Simulation summary

At the HSE06+SOC level, Sr2Sb2O2Se3 (#12) shows a σ/τ (undoped, best-conducting axis, 600 K) of 0.00018 ×10¹⁸ per Ω m s, a σ/τ (undoped, best-conducting axis, 900 K) of 0.013 ×10¹⁸ per Ω m s, an undoped conductivity-to-relaxation-time ratio in the second most conductive principal direction at 600 K of 0.00015 ×10¹⁸ per Ω m s, an undoped conductivity-to-relaxation-time ratio in the second most conductive principal direction at 900 K of 0.011 ×10¹⁸ per Ω m s, a lowest principal conductivity over scattering time at 600 K without doping of 1.6e-05 ×10¹⁸ per Ω m s and a lowest principal conductivity over scattering time at 900 K without doping of 0.0012 ×10¹⁸ per Ω m s.
At the HSE06+SOC level, Ag3TaTe4 (#215) shows an undoped electrical conductivity over relaxation time at 900 K of 0.00021 ×10¹⁸ per Ω m s.
At the HSE06+SOC level, Cu2MoS4 (#111) shows an a-axis electrical conductivity per relaxation time σ/τ of the undoped material at 900 K of 0.00014 ×10¹⁸ per Ω m s and a ratio of c-axis electrical conductivity to relaxation time at 900 K without doping of 0.00017 ×10¹⁸ per Ω m s.
At the HSE06+SOC level, Ge2Sb2S5 (#164) shows an undoped electrical conductivity over relaxation time at 300 K of 1.7 ×10¹⁸ per Ω m s, an undoped electrical conductivity over relaxation time at 600 K of 6.0 ×10¹⁸ per Ω m s and an undoped electrical conductivity over relaxation time at 900 K of 10 ×10¹⁸ per Ω m s.
At the HSE06+SOC level, BaSn2O3 (#74) shows an a-axis electrical conductivity per relaxation time σ/τ of the undoped material at 600 K of 5.3e-05 ×10¹⁸ per Ω m s, an a-axis electrical conductivity per relaxation time σ/τ of the undoped material at 900 K of 0.0059 ×10¹⁸ per Ω m s, a σb/τ (undoped, 600 K) of 2.3e-05 ×10¹⁸ per Ω m s, a σb/τ (undoped, 900 K) of 0.0028 ×10¹⁸ per Ω m s, a ratio of c-axis electrical conductivity to relaxation time at 600 K without doping of 1.8e-05 ×10¹⁸ per Ω m s and a ratio of c-axis electrical conductivity to relaxation time at 900 K without doping of 0.0020 ×10¹⁸ per Ω m s.
At the r2SCAN+SOC level, Y2Se3 (#12) shows a σ/τ (undoped, best-conducting axis, 900 K) of 0.00098 ×10¹⁸ per Ω m s, an undoped conductivity-to-relaxation-time ratio in the second most conductive principal direction at 900 K of 0.00088 ×10¹⁸ per Ω m s and a lowest principal conductivity over scattering time at 900 K without doping of 0.00080 ×10¹⁸ per Ω m s.
According to r2SCAN+SOC, LiNdGe (#189) (remark: The undoped crystal's own electrons and holes change the coefficient by 10 μV/K or more up to 10²⁰ per cm³ at 300 K, up to 10²⁰ at 600 K and up to 10²¹ at 900 K, and the second set's often at heavier doping and lower temperature too. Those values, of which some even have their sign reversed, hang on the overlap, and on giving electrons and holes the same relaxation time. r2SCAN can close a real gap. In the DFT code and without spin-orbit coupling, HSE06 gives these bands no gap) has an undoped electrical conductivity over relaxation time at 300 K of 5.2 ×10¹⁸ per Ω m s, an undoped electrical conductivity over relaxation time at 600 K of 11 ×10¹⁸ per Ω m s and an undoped electrical conductivity over relaxation time at 900 K of 16 ×10¹⁸ per Ω m s.
According to r2SCAN+SOC, LaCuW2O8 (#2) (remark: The undoped crystal's own electrons and holes change the coefficient by 10 μV/K or more up to 10¹⁸ per cm³ at 900 K, and the second set's often at heavier doping and lower temperature too. Those values hang on the gap, and on giving electrons and holes the same relaxation time. r2SCAN usually makes a gap too narrow. HSE06 gives these bands a gap of 2.64 eV) has an undoped electrical conductivity over relaxation time at 900 K of 0.00097 ×10¹⁸ per Ω m s.
According to r2SCAN+SOC, Zn2TeSe (#156) (remark: The undoped crystal's own electrons and holes change the coefficient by 10 μV/K or more up to 10¹⁸ per cm³ at 900 K, and the second set's often at heavier doping and lower temperature too. Those values hang on the gap, and on giving electrons and holes the same relaxation time. r2SCAN usually makes a gap too narrow. HSE06 gives these bands a gap of 1.21 eV) has an a-axis electrical conductivity per relaxation time σ/τ of the undoped material at 600 K of 0.0015 ×10¹⁸ per Ω m s, an a-axis electrical conductivity per relaxation time σ/τ of the undoped material at 900 K of 0.034 ×10¹⁸ per Ω m s, a ratio of c-axis electrical conductivity to relaxation time at 600 K without doping of 0.0011 ×10¹⁸ per Ω m s and a ratio of c-axis electrical conductivity to relaxation time at 900 K without doping of 0.025 ×10¹⁸ per Ω m s.
According to r2SCAN+SOC, GeS (#11) (remark: The undoped crystal's own electrons and holes change the coefficient by 10 μV/K or more up to 10¹⁹ per cm³ at 600 K and up to 10¹⁹ at 900 K, and the second set's often at heavier doping and lower temperature too. Those values hang on the gap, and on giving electrons and holes the same relaxation time. r2SCAN usually makes a gap too narrow. HSE06 gives these bands a gap of 0.47 eV) has an undoped electrical conductivity over relaxation time at 300 K of 0.014 ×10¹⁸ per Ω m s, an undoped electrical conductivity over relaxation time at 600 K of 0.36 ×10¹⁸ per Ω m s and an undoped electrical conductivity over relaxation time at 900 K of 1.4 ×10¹⁸ per Ω m s.
According to HSE06+SOC, HfS2 (#166) has an undoped electrical conductivity over relaxation time at 900 K of 0.00026 ×10¹⁸ per Ω m s.
According to r2SCAN+SOC, AgIn3P2Se2 (#115) (remark: The undoped crystal's own electrons and holes change the coefficient by 10 μV/K or more up to 10¹⁸ per cm³ at 600 K and up to 10¹⁹ at 900 K, and the second set's often at heavier doping and lower temperature too. Those values, of which some even have their sign reversed, hang on the gap, and on giving electrons and holes the same relaxation time. r2SCAN usually makes a gap too narrow. HSE06 gives these bands a gap of 0.92 eV) has an undoped electrical conductivity over relaxation time at 300 K of 0.00027 ×10¹⁸ per Ω m s, an undoped electrical conductivity over relaxation time at 600 K of 0.066 ×10¹⁸ per Ω m s and an undoped electrical conductivity over relaxation time at 900 K of 0.49 ×10¹⁸ per Ω m s.